DFT results

Calculations on Sr2Cu2PuS5 (C2/m) with DFT-r2SCAN yield a conventional cell volume (Z = 2) of 433.6 Å³. With MACE-MPA-0 (machine-learned potential), we obtain for Sc4PdNi2Cu (R-3m) a conventional cell volume (hexagonal axes, Z = 3) of 405.4 Å³. Calculations on Rh2ZnTe (Fm-3m) with r2SCAN+rVV10 yield a conventional cell volume of 246.2 Å³ and a number of atoms in the cell of 16. With AM05, we obtain for KAu (Pm-3m) a conventional cell volume (2 atoms) of 58.79 Å³. Calculations on MgRh4Si6 (I-42m) with DFT-r2SCAN yield a conventional cell volume of 344.1 Å³ and a number of formula units Z of 2. Calculations on Sc3Mn2IrGe3 (Amm2) with PET-OMat-S (machine-learned potential) yield a conventional cell volume of 298.2 Å³ and a number of formula units Z of 2. Calculations on SnPb3S3Se (Pmmm) with DFT-PBEsol yield a conventional cell volume (Z = 1) of 207.1 Å³. Calculations on NbN (Fm-3m) with PET-OMat-S (machine-learned potential) yield a conventional cell volume (8 atoms) of 88.43 Å³. Calculations on rutile TiO2 with DFT-PBEsol yield a conventional cell volume (6 atoms) of 61.92 Å³. With PET-OMat-S+D3(BJ) (machine-learned potential), we obtain for MgThN2 (Pmmn) a conventional cell volume of 123.3 Å³ and a number of atoms in the cell of 8. With EAM (force field), we obtain for ZrFeCo4 (F-43m) a conventional cell volume of 301.3 Å³, a number of formula units Z of 4 and a volume per atom of 12.55 Å³. Calculations on PbSrHf2O6 (Pmm2) with DFT-PBE yield a conventional cell volume (10 atoms) of 145.4 Å³. Calculations on Ga2AlP3 (P63mc) with DFT-r2SCAN yield a conventional cell volume of 244.3 Å³ and a number of atoms in the cell of 12. With PET-OMat-S (machine-learned potential), we obtain for HfMnIr2Co2Ga2 (P-4m2) a conventional cell volume (Z = 1) of 112.3 Å³. Calculations on Hg2Al3GaSe4Te4 (C2) with DFT-r2SCAN yield a conventional cell volume of 828.5 Å³, a number of formula units Z of 2 and a volume per atom of 29.59 Å³. With DFT (LDA), we obtain for ordered Ta0.5Nb0.5P (P4/mmm) a conventional cell volume of 62.37 Å³, a number of atoms in the cell of 4 and a volume per atom of 15.59 Å³.